Computed values

Na2Zn2O3 (P21/c), holes in the valence band / HSE06 + SOC / thermoelectric power at 600 K and a carrier density of 1e+18 cm⁻³ 664 μV K⁻¹ / thermoelectric power at 600 K and a carrier density of 1e+19 cm⁻³ 466 μV K⁻¹ / thermoelectric power at 600 K and a carrier density of 1e+20 cm⁻³ 279 μV K⁻¹ / thermoelectric power at 600 K and a carrier density of 1e+21 cm⁻³ 133 μV K⁻¹
Sb4O5Cl2 (P21/c), holes in the valence band / HSE06 + SOC / thermoelectric power at 600 K and a carrier density of 1e+18 cm⁻³ 515 μV K⁻¹ / thermoelectric power at 600 K and a carrier density of 1e+19 cm⁻³ 320 μV K⁻¹ / thermoelectric power at 600 K and a carrier density of 1e+20 cm⁻³ 146 μV K⁻¹ / thermoelectric power at 600 K and a carrier density of 1e+21 cm⁻³ 79 μV K⁻¹
Ca2OTe (P4/nmm), holes in the valence band / r2SCAN + SOC / thermoelectric power at 600 K and a carrier density of 1e+18 cm⁻³ 630 μV K⁻¹ / thermoelectric power at 600 K and a carrier density of 1e+19 cm⁻³ 432 μV K⁻¹ / thermoelectric power at 600 K and a carrier density of 1e+20 cm⁻³ 237 μV K⁻¹ / thermoelectric power at 600 K and a carrier density of 1e+21 cm⁻³ 76 μV K⁻¹
Ca4P2O (I4/mmm), conduction electrons / HSE06 + SOC / thermoelectric power at 600 K and a carrier density of 1e+18 cm⁻³ -459 μV K⁻¹ / thermoelectric power at 600 K and a carrier density of 1e+19 cm⁻³ -265 μV K⁻¹ / thermoelectric power at 600 K and a carrier density of 1e+20 cm⁻³ -103 μV K⁻¹
Rb3MgH5 (I4/mcm), holes in the valence band / HSE06 + SOC / thermoelectric power at 600 K and a carrier density of 1e+18 cm⁻³ 618 μV K⁻¹ / thermoelectric power at 600 K and a carrier density of 1e+19 cm⁻³ 420 μV K⁻¹ / thermoelectric power at 600 K and a carrier density of 1e+20 cm⁻³ 230 μV K⁻¹ / thermoelectric power at 600 K and a carrier density of 1e+21 cm⁻³ 78 μV K⁻¹
CdCrO4 (Cmcm), holes / HSE06 + SOC / thermoelectric power at 600 K and a carrier density of 1e+18 cm⁻³ 658 μV K⁻¹ / thermoelectric power at 600 K and a carrier density of 1e+19 cm⁻³ 460 μV K⁻¹ / thermoelectric power at 600 K and a carrier density of 1e+20 cm⁻³ 271 μV K⁻¹ / thermoelectric power at 600 K and a carrier density of 1e+21 cm⁻³ 137 μV K⁻¹
CaIn2P2 (R-3m), electrons / r2SCAN + SOC (remark: The undoped crystal's own electrons and holes change the coefficient by 10 μV/K or more up to 10¹⁸ per cm³ at 900 K, and the second set's often at heavier doping and lower temperature too. Those values hang on the gap, and on giving electrons and holes the same relaxation time. r2SCAN usually makes a gap too narrow. HSE06 gives these bands a gap of 1.12 eV) / thermoelectric power at 600 K and a carrier density of 1e+18 cm⁻³ -542 μV K⁻¹ / thermoelectric power at 600 K and a carrier density of 1e+19 cm⁻³ -347 μV K⁻¹ / thermoelectric power at 600 K and a carrier density of 1e+20 cm⁻³ -181 μV K⁻¹ / thermoelectric power at 600 K and a carrier density of 1e+21 cm⁻³ -91 μV K⁻¹
RbAuTe (Pmma), holes in the valence band / HSE06 + SOC / thermoelectric power at 600 K and a carrier density of 1e+18 cm⁻³ 618 μV K⁻¹ / thermoelectric power at 600 K and a carrier density of 1e+19 cm⁻³ 420 μV K⁻¹ / thermoelectric power at 600 K and a carrier density of 1e+20 cm⁻³ 229 μV K⁻¹ / thermoelectric power at 600 K and a carrier density of 1e+21 cm⁻³ 57 μV K⁻¹